Computed values

Compound & Space group & Case & Theory & Result \\
\hline
Bi2RbF7 & #59 & - & DFT (r2SCAN) & high-frequency dielectric constant 2.65; min. optical phonon freq. (Γ point) 17 cm^-1; wavenumber of the highest vibrational mode at the Brillouin zone center with TO–LO splitting 476 cm^-1; wavenumber of the lowest infrared-active vibration 59 cm^-1; zero-frequency birefringence 2.83 \\
SrLiSb & #62 & - & hybrid DFT (HSE06) & E_f -1.09 eV/atom \\
GeSiAsH & #62 & - & r²SCAN+D4 & volume 19.6 Å³ per atom \\
Pd2Co6GeSi7 & Pm & - & DFT-PBEsol & theoretical density 7.041 g cm⁻³; average nearest-neighbour interatomic distance 2.282 Å; unit-cell parameter a 7.922 Å; unit-cell edge length b 3.136 Å; c-axis length 7.997 Å; ∠(a, c) of the conventional cell 97.23 ° \\
Mn2NaAsS & #99 & element: Mn & r²SCAN+U+V (U and V by linear response) & fundamental gap from Hubbard-corrected r2SCAN (r2SCAN+U+V) 1.84 eV \\
SnSi2Ge3(0 1 0) surface & #44 & 6.1 Å film with H-terminated surfaces & DFT-PBEsol & theoretical lowest direct band-gap energy E_dir 1.036 eV \\
In4Pd4Li3 & #6 & - & r²SCAN+rVV10 & theoretical electronic band gap 0.00 eV \\
MnCoZn2O4 & #6 & - & r²SCAN+U+rVV10 & volume 12.1 Å³ per atom \\
Al2PAs & #160 & - & DFT-PBEsol & theoretical electronic band gap 1.19 eV \\
Ga2InSe3 & #12 & - & r²SCAN+rVV10 with independent particles and HSE06's gap, where absorption reaches 1 per μm & absorption onset (α = 1 μm⁻¹) 2.11 eV \\
Ga2Ra3Se6 & #15 & - & r²SCAN+rVV10 with independent particles and HSE06's gap, where absorption reaches 1 per μm & absorption onset (α = 1 μm⁻¹) 3.04 eV \\
ZnSiN2 & #156 & - & PBE+D3(BJ) & me* 0.29 m₀ \\